{"formula": "ScInSe2", "sg": "R3m", "case": "Sn on In's site, in the growth that favours it most", "xc": "r2SCAN+rVV10 with HSE06 band edges", "ΔH_f (E_F = E_VBM + E_g/2) [eV]": 0.63}
{"formula": "monoclinic Y₄GeTe₄", "sg": "C2/m", "case": "interstitial Te, at the defect's most favorable μ limit", "xc": "r2SCAN+rVV10 with HSE06 band edges", "remark": "further charges may be stable", "ΔH_f (E_F = E_VBM + E_g/2) [eV]": 2.64}
{"formula": "orthorhombic ZrO₂", "sg": "Pca2₁", "case": "Dy incorporated on the Zr sublattice, at the defect's most favorable μ limit", "xc": "r2SCAN with HSE06 band edges", "ΔH_f (E_F = E_VBM + E_g/2) [eV]": -0.13}
{"formula": "Li4SeO5", "sg": "C2/c", "case": "Fe on Li's site, site 8f at 0.2 0.34 0.15, in the growth that favours it most", "xc": "r2SCAN with HSE06 band edges", "remark": "further charges may be stable", "ΔH_f (E_F = E_VBM + E_g/2) [eV]": 2.83}
{"formula": "Sr2GaNbO6", "sg": "I4/m", "case": "O vacancy, site 4e at 0 0 0.25, in the growth that favours it most", "xc": "r2SCAN with HSE06 band edges", "remark": "further charges may be stable", "ΔH_f (E_F = E_VBM + E_g/2) [eV]": 0.04}
{"formula": "monoclinic Mg₂ZnTe₃", "sg": "Cc", "case": "vacancy on the Zn sublattice, at the defect's most favorable μ limit", "xc": "r2SCAN+rVV10 with HSE06 band edges", "ΔH_f (E_F = E_VBM + E_g/2) [eV]": 1.04}
{"formula": "cubic BiIrS", "sg": "P2₁3", "case": "interstitial H, at the defect's most favorable μ limit", "xc": "r2SCAN with HSE06 band edges", "ΔH_f (E_F = E_VBM + E_g/2) [eV]": 1.57}
{"formula": "rhombohedral LaGaO3", "sg": "R-3c", "case": "interstitial H, in the growth that favours it most", "xc": "r2SCAN with HSE06 band edges", "ΔH_f (E_F = E_VBM + E_g/2) [eV]": 1.56}
{"formula": "rhombohedral BiZnO₃", "sg": "R3", "case": "F incorporated on the O sublattice, 9b site (0.03, 0.62, 0.05), in equilibrium with the compound's decomposition products", "xc": "r2SCAN with HSE06 band edges", "remark": "further charges may be stable", "ΔH_f (E_F = E_VBM + E_g/2) [eV]": 0.27}
{"formula": "triclinic BaAg₂SnSeS₃", "sg": "P1", "case": "N incorporated on the S sublattice, Wyckoff 1a (0.17, 0.06, 0.51), at the chemical potential limit that most favors the defect", "xc": "r2SCAN+rVV10 with HSE06 band edges", "ΔH_f (E_F = E_VBM + E_g/2) [eV]": 3.03}
{"formula": "cubic CdO", "sg": "Fm3̄m", "case": "interstitial Li, at the defect's most favorable μ limit", "xc": "r2SCAN with HSE06 band edges", "ΔH_f (E_F = E_VBM + E_g/2) [eV]": 0.18}
{"formula": "RbBiCr4O14", "sg": "P21/c", "case": "interstitial H, in equilibrium with the phases into which the crystal would decompose", "xc": "r2SCAN with HSE06 band edges", "ΔH_f (E_F = E_VBM + E_g/2) [eV]": 0.43}
{"formula": "GaAl2N3", "sg": "Cm", "case": "N on Ga's site, site 2a at 0 0 0, in the growth that favours it most", "xc": "r2SCAN with HSE06 band edges", "ΔH_f (E_F = E_VBM + E_g/2) [eV]": 8.96}
{"formula": "Na8Ga2O7", "sg": "P21/c", "case": "Na vacancy, site 4e at 0.16 0.5 0.48, in the growth that favours it most", "xc": "r2SCAN with HSE06 band edges", "remark": "further charges may be stable", "ΔH_f (E_F = E_VBM + E_g/2) [eV]": 0.58}
{"formula": "rhombohedral SrNiF₆", "sg": "R3̄m", "case": "Nd incorporated on the Sr sublattice, at the defect's most favorable μ limit", "xc": "r2SCAN with HSE06 band edges", "remark": "further charges may be stable", "ΔH_f (E_F = E_VBM + E_g/2) [eV]": -0.05}
{"formula": "orthorhombic Mg₂SnGeN₄", "sg": "Pmn2₁", "case": "Al incorporated on the Ge sublattice, equilibrated with the crystal's decomposition phases", "xc": "r2SCAN with HSE06 band edges", "remark": "further charges may be stable", "ΔH_f (E_F = E_VBM + E_g/2) [eV]": 0.98}
{"formula": "tetragonal In₂AlSb₃", "sg": "I4̄m2", "case": "vacancy on the Sb sublattice, 2c site (0, 0.5, 0.25), most favorable growth conditions for this defect", "xc": "r2SCAN+rVV10 with HSE06 band edges", "remark": "further charges may be stable", "ΔH_f (E_F = E_VBM + E_g/2) [eV]": 1.88}
{"formula": "CaMg2As2", "sg": "P-3m1", "case": "Se on As's site, in the growth that favours it most", "xc": "r2SCAN with HSE06 band edges", "ΔH_f (E_F = E_VBM + E_g/2) [eV]": 0.17}
{"formula": "triclinic BaSi₇P₁₀", "sg": "P1", "case": "vacancy on the P sublattice, Wyckoff 1a (0.54, 0.17, 0.91), at the chemical potential limit that most favors the defect", "xc": "r2SCAN with HSE06 band edges", "ΔH_f (E_F = E_VBM + E_g/2) [eV]": 1.20}
{"formula": "orthorhombic RbGe₃As₃", "sg": "Pnma", "case": "vacancy on the Rb sublattice, at the defect's most favorable μ limit", "xc": "r2SCAN+rVV10 with HSE06 band edges", "ΔH_f (E_F = E_VBM + E_g/2) [eV]": 0.14}
{"formula": "WMoSe2S2", "sg": "P-6m2", "case": "W vacancy, in the growth that favours it most", "xc": "r2SCAN+rVV10 with HSE06 band edges", "remark": "further charges may be stable", "ΔH_f (E_F = E_VBM + E_g/2) [eV]": 4.28}
{"formula": "rhombohedral ScI₃", "sg": "R3̄", "case": "interstitial I, at the defect's most favorable μ limit", "xc": "r2SCAN+rVV10 with HSE06 band edges", "ΔH_f (E_F = E_VBM + E_g/2) [eV]": 3.01}
{"formula": "tetragonal Al₂Sn(BO₃)₂F₂", "sg": "I4₁/amd", "case": "N incorporated on the O sublattice, lattice site 16h, frac. coords 0 0.01 0.88, in the growth limit where the defect forms most readily", "xc": "r2SCAN with HSE06 band edges", "remark": "further charges may be stable", "ΔH_f (E_F = E_VBM + E_g/2) [eV]": 1.87}
{"formula": "orthorhombic RuC₄O₄", "sg": "Ibam", "case": "N incorporated on the O sublattice, Wyckoff position 8j (0.09, 0.4, 0), chemical potential limit giving the lowest defect formation energy", "xc": "r2SCAN+rVV10 with HSE06 band edges", "remark": "further charges may be stable", "ΔH_f (E_F = E_VBM + E_g/2) [eV]": 1.20}